First-principles data

compound & symmetry & functional & volume of the unit cell [Å³] & number of atoms in the cell \\
\hline
MoC (molybdenum monocarbide) & Immm, #71 & r2SCAN meta-GGA & 251.3 & 24 \\
Pt$_{5}$Tl & Cmmm, #65 & PET-OMAD-S (machine-learned potential) & 191.3 & 12 \\